Simulation summary

| Formula | Space group | Case | Method | Longest distance from Hg to its first shell of neighbours [Å] | Change in volume [%] |
|---|---|---|---|---|---|
| Cd2HgS2Te | Cm | at 2 GPa | hybrid DFT (HSE06) | 2.777 | -3.519 |
| MgHg2Te3 | Imm2 | at 6 GPa | hybrid DFT (HSE06) | 2.746 | -11.04 |